Calculated properties

r2SCAN+rVV10 with HSE06 band edges run on Tl2GeSe3 (space group #2), Sb-on-Ge substitution finished: (+/-) thermodynamic transition level above the valence band edge = 0.57 eV, (+/-) thermodynamic transition level below the conduction band edge = 1.03 eV
r²SCAN run on CaAlF6 (space group #225) finished: closest Al–F contact distance = 1.79 Å, closest Ca–F contact distance = 2.25 Å
DFT-LDA run on CdMnTe2 (space group #8), (001)-plane biaxial strain: -1% finished: magnetic moment = 0.00 Bohr magnetons per atom
r²SCAN run on Mg2(AsO4)F (space group #9) finished: maximum longitudinal piezoelectric stress coefficient = 0.28 C m⁻², max. longitudinal piezo coefficient d = 2.0 pC/N, maximum shear piezoelectric coefficient d = 4.3 pC/N, hydrostatic charge coefficient d_h (absolute value) = 1.9 pC/N, maximum g_33 over all directions = 33.3 mV m/N, maximum thickness-mode electromechanical coupling coefficient k_t² = 0.7 %
r2SCAN+U run on Ca2CrSbO6 (space group #11) finished: closest Sb–O contact distance = 1.96 Å, closest Cr–O contact distance = 1.99 Å, closest Ca–O contact distance = 2.30 Å
HSE run on Ta2Si (space group #140), (001)-plane biaxial strain: +3% finished: lowest optical phonon frequency at Γ (imaginary shown as negative) = 109.8 cm-1
r2SCAN + SOC run on Y3In3HfSe8 (space group #166), n-type carriers (remark: The undoped crystal's own electrons and holes change the coefficient by 10 μV/K or more up to 10¹⁹ per cm³ at 600 K and up to 10¹⁹ at 900 K, and the second set's often at heavier doping and lower temperature too. Those values, of which some even have their sign reversed, hang on the gap, and on giving electrons and holes the same relaxation time. r2SCAN usually makes a gap too narrow. HSE06 gives these bands a gap of 0.60 eV) finished: S at carrier concentration 1e+18 cm⁻³ and T = 900 K = 90 uV/K, S at carrier concentration 1e+19 cm⁻³ and T = 900 K = -90 uV/K, S at carrier concentration 1e+20 cm⁻³ and T = 900 K = -217 uV/K, S at carrier concentration 1e+21 cm⁻³ and T = 900 K = -85 uV/K
r²SCAN run on La2Pd4AgAl3 (space group P-4m2) finished: interband contribution to ε_2 at 0.5 eV = 101, interband contribution to ε_2 at 0.75 eV = 50, interband contribution to ε_2 at 1 eV = 34, interband contribution to ε_2 at 1.25 eV = 20, interband contribution to ε_2 at 1.5 eV = 16, interband contribution to ε_2 at 2 eV = 11
HSE run on Nd28C2O41 (space group P-3) (remark: 4f levels left out) finished: computed VBM–CBM gap = 5.07 eV
r²SCAN run on PuZn2P2 (space group P-3m1) finished: mean atoms-in-molecules (AIM) charge on Pu = 1.37 e, mean atoms-in-molecules (AIM) charge on Zn = 0.59 e, mean atoms-in-molecules (AIM) charge on P = -1.28 e
r2SCAN+rVV10 run on Be5SiAs2Se4 (space group #115) finished: modulus of rigidity (G) = 59 GPa, E-modulus = 143 GPa
HSE run on CsBaFe2Br8 (space group #1) finished: computed VBM–CBM gap = 1.40 eV
r²SCAN run on AgScZrS4 (space group Imma) finished: elastic constant C44 = 33.3 GPa, elastic constant C55 = 34.3 GPa, elastic constant C66 = 16.8 GPa
r²SCAN run on NaNi4P3 (space group #123) finished: electric field gradient V_zz at Na = -0.25 ×10²¹ V/m², (V_xx − V_yy)/V_zz at the Na site = 0.00, abs(C_Q) for Na = 0.625 MHz, highest nuclear quadrupole resonance frequency of sodium = 0.313 MHz, electric field gradient V_zz at Ni = -2.61 ×10²¹ V/m², (V_xx − V_yy)/V_zz at the Ni site = 0.67
r²SCAN run on Fe6Co (space group C2/m) finished: plasma frequency = 6.20 eV, v_F,rms = 5.51 ×10⁵ m/s, ρλ = 9.22 ×10⁻¹⁶ Ω m², lowest plasma frequency ω_p = 5.96 eV, ħω_p (max) = 6.39 eV, figure of merit ρλ along the optimal transport axis = 7.78 ×10⁻¹⁶ Ω m²
r2SCAN shifted to the HSE06 gap run on AgBiGe2S6 (space group C2/c) finished: refractive index n for 589 nm light polarised at 47° to the c axis = 3.14, n (E ∥ b, λ = 589 nm) = 3.32, principal refractive index at 589 nm (31° from a) = 3.34
r²SCAN run on Au4ZnSn (space group #10) finished: mean atoms-in-molecules (AIM) charge on Au = -0.37 e, mean atoms-in-molecules (AIM) charge on Zn = 0.68 e, mean atoms-in-molecules (AIM) charge on Sn = 0.81 e
r2SCAN+rVV10 run on Xe(110) [Fm-3m]/CuInS2(110) [I-42d] stack finished: W_sep = 0.139 J m-2, d_min (film–substrate) = 3.37 Å, interface dipole potential step ΔV = -0.503 eV
r²SCAN run on Ta3.75V1.25Ge3 (space group #140), random mixed crystal finished: site-averaged size of the atomic-sphere spin moment on vanadium = 0.55 Bohr magnetons
r²SCAN run on Sc4GeCSb (space group #63) finished: lightness in the CIE L*a*b* color space = 72, CIE 1976 a* coordinate = -1, CIELAB b* (+ yellow, − blue) = 3, chroma C* = 4
r²SCAN run on Nb3TcSi8 (space group #139) finished: volume = 14.1 Å^3/atom
EV93 run on Ca4Pt2FeNiN2 (space group #139), (001)-plane biaxial strain: -1.6% finished: magnetic moment = 0.20 Bohr magnetons per atom
PET-OMat-S (machine-learned potential) run on Ru4Co2MnNi (space group Amm2) finished: bulk elastic modulus = 220 GPa
r²SCAN run on MnPt8 (space group #139) finished: magnetic moment = 0.62 Bohr magnetons per atom